First-principles data

compound & space group & theory & volume [Å³/atom] \\
\hline
MgPb3SnTe5 & R3m & PET-OMAD-S (machine-learned potential) & 31.4 \\